Computed values

We ran r2SCAN on trigonal Be2ZrH2 [No. 164] and found that its magnetization M is 0.00 Bohr magnetons per atom.
When trigonal Zr2HfCN2 [No. 156] is calculated with PET-OMAD-S (machine-learned potential), the formation energy is -1.68 eV per atom.
We ran r2SCAN on orthorhombic AlScSrO4 [No. 62] and found that its magnetization M is 0.00 Bohr magnetons per atom.
When trigonal WAlYO6 [No. 149] is calculated with r²SCAN, from the elastic constants, the longitudinal sound velocity v_l (polycrystalline average) is 6.68 km s⁻¹, the polycrystalline shear wave velocity v_s is 3.59 km s⁻¹ and the Debye characteristic temperature from elastic data is 518 K.
When tetragonal PdMnRb2Br6 [No. 127] is calculated with HSE06, the Heyd–Scuseria–Ernzerhof (HSE06) energy gap E_g is 1.29 eV.
We ran r2SCAN on tetragonal MnLiTe2 [No. 122] and found that its formation energy is -0.61 eV per atom.
We ran LDA on cubic TcRe3 [No. 221] and found that its 58.4 nm reflectivity calculated with time-dependent DFT is 51.4 %, its 30.4 nm reflectivity calculated with time-dependent DFT is 0.22 %, its attenuation length at a wavelength of 58.4 nm from time-dependent DFT is 3.8 nm and its attenuation length at a wavelength of 30.4 nm from time-dependent DFT is 26.0 nm.
We ran r2SCAN on tetragonal CuCo2Ge [No. 139] and found that its calculated energy band gap is 0.00 eV.